Calculated properties

formula, symmetry, method, result
tetragonal Au2GaAlSe4, I-42m, PBE0+SOC, unit cell volume 389.1 Å³; number of formula units Z 2
ZnTiF6, R-3, DFT-PBEsol, unit cell volume (hexagonal axes) 329.7 Å³; number of formula units Z 3
trigonal RhCo6Ni5, P3m1, DFT-PBE, unit cell volume 135.3 Å³; number of atoms in the cell 12; volume per atom 11.27 Å³
monoclinic WSb2S, C2/m, DFT-PBEsol, unit cell volume 372.6 Å³; number of atoms in the cell 16
tetragonal niobium nitride, I4_1md, PET-MAD-S 1.6 (machine-learned potential), unit cell volume 87.31 Å³; number of formula units Z 4
orthorhombic Rb5NdO4, Pmmn, r²SCAN+rVV10, unit cell volume (Z = 2) 509.2 Å³; volume per atom 25.46 Å³
beta′-molybdenum trioxide, P2_1/c, DFT (r2SCAN), unit cell volume 428.9 Å³; number of formula units Z 8; volume per atom 13.40 Å³
Ti2MoAu, P4/mmm, DFT (r2SCAN), unit cell volume (4 atoms) 64.96 Å³; volume per atom 16.24 Å³
monoclinic InGa3O6, Cm, PET-OMat-S (machine-learned potential), unit cell volume 238.2 Å³; number of formula units Z 2; volume per atom 11.91 Å³
IrF3, R-3c, DFT-PBEsol, unit cell volume (hexagonal axes) 290.2 Å³; number of formula units Z 6
rhombohedral BaNiCuGa, R3m, DFT (r2SCAN), "unit cell volume (hexagonal axes, 12 atoms) 259.4 Å³"
antiperovskite Fe3RhN, -, DFT-PBEsol, unit cell volume 53.95 Å³; number of atoms in the cell 5
C3S8, P-1, r²SCAN+rVV10, unit cell volume (22 atoms) 447.5 Å³
orthorhombic MgPbF4, Pmn2_1, rev-vdW-DF2, unit cell volume 157.0 Å³; number of atoms in the cell 12
tetragonal La2NiCu, P4/mmm, DFT (r2SCAN), unit cell volume (4 atoms) 92.50 Å³
InBiO4, Cmcm, DFT (LDA), unit cell volume 355.4 Å³; number of formula units Z 4